Cu3 Ti1 [Fm3̄m, #225] by OFR2 → unit cell volume (16 atoms) 199.8 Å³
Cd1 O6 Sr2 W1 [R3̄, #148] by r2SCAN → unit cell volume (hexagonal axes, Z = 3) 410.7 Å³
Cs2 Hg3 S4 [Ibam, #72] by r2SCANh → cell volume (Z = 4) 1081 Å³
Sb3 Se4 [R3̄m, #166] by vdW-DF → conventional cell volume (hexagonal axes, Z = 3) 638.3 Å³
Au1 La1 Y2 [Pnma, #62] by r2SCAN → cell volume (Z = 4) 493.1 Å³
Co1 Mn1 Ni1 Pt1 [Pmmm, #47] by PET-OMat-S (machine-learned potential) → unit cell volume (Z = 1) 50.08 Å³, volume per atom 12.52 Å³
Ti3CuBi [P4/nmm] by r2SCAN → conventional cell volume 180.4 Å³, number of atoms in the cell 10
As1 Bi6 Sb1 [R3m, #160] by HSE06 → volume of the unit cell (hexagonal axes) 823.6 Å³, number of formula units Z 3
Bi2 Cu1 Li1 S6 [R3, #146] by PBE → cell volume V (hexagonal axes, 30 atoms) 682.2 Å³
I8 In2 Sr1 [C2, #5] by r2SCAN+rVV10 → unit-cell volume 984.1 Å³, number of atoms in the cell 22, volume per atom 44.73 Å³
Cd3 Se1 Te2 [I4̄m2, #119] by r2SCAN+rVV10+SOC → unit cell volume (12 atoms) 389.1 Å³
Cu1 Ir3 N1 [Pm3̄m, #221] by LDA → unit cell volume 62.66 Å³, number of atoms in the cell 5
AuCuO2 [R-3m] by r2SCAN → volume of the unit cell (hexagonal axes, Z = 3) 170.9 Å³
Fe2 Ir1 Ni3 Pd2 [Pmm2, #25] by PBE → volume of the unit cell (Z = 1) 103.0 Å³
F6 Na1 Ni1 Rb2 [Fm3̄m, #225] by r2SCAN+U → volume of the unit cell (40 atoms) 587.2 Å³
Sr2MgCu3Sb4 [P-4m2] by r2SCAN → unit cell volume (Z = 1) 237.9 Å³, volume per atom 23.79 Å³
C4 Cl3 Co1 Ge1 O4 [R3, #146] by rVV10 → unit-cell volume (hexagonal axes) 742.2 Å³, number of atoms in the cell 39
Fe1 La4 Mn3 Si4 [Pmm2, #25] by PBEsol → unit-cell volume (12 atoms) 235.7 Å³
N1 Ti1 Zr1 [Pmn2₁, #31] by PET-MAD-S 1.6 (machine-learned potential) → conventional cell volume 85.20 Å³, number of formula units Z 2
Al1 Ni1 [P6̄m2, #187] by PBEsol → unit-cell volume 24.35 Å³, number of atoms in the cell 2, volume per atom 12.17 Å³
Al1 B2 Er1 O6 [R3̄, #148] by r2SCANh → cell volume (hexagonal axes) 288.2 Å³, number of atoms in the cell 30, volume per atom 9.607 Å³
Cs1 O4 Sr1 Ta1 [Cmcm, #63] by HSE06 → conventional cell volume 460.9 Å³, number of formula units Z 4, volume per atom 16.46 Å³
As3 P1 Rh6 [Fmm2, #42] by r2SCAN → conventional cell volume 601.1 Å³, number of formula units Z 4
FeB-type ZrSi by LDA → cell volume V (Z = 4) 135.3 Å³
Ga2TeSe [R3m] by HSE06+D3 → unit-cell volume (hexagonal axes) 314.0 Å³, number of atoms in the cell 12
Ga2 Mg1 O6 Ti1 [P1̄, #2] by r2SCAN → conventional cell volume 217.6 Å³, number of atoms in the cell 20, volume per atom 10.88 Å³
O10 Sn4 Ti1 [P1̄, #2] by HSE06 → unit cell volume (Z = 2) 350.1 Å³
S2 Th1 [P4/nmm, #129] by AM05 → volume of the unit cell (Z = 2) 132.6 Å³, volume per atom 22.10 Å³
Co3 Pd1 Pt1 [Imm2, #44] by EAM (force field) → unit cell volume (Z = 2) 126.5 Å³
NbFeSb [F-43m] by vdW-DF3-opt2 → cell volume V 207.7 Å³, number of atoms in the cell 12
rutile GeO₂ [P4₂/mnm, #136] by PBEsol → cell volume (Z = 2) 56.91 Å³
LiGe2BN4 [Pc] by r2SCAN → conventional cell volume (16 atoms) 148.0 Å³, volume per atom 9.250 Å³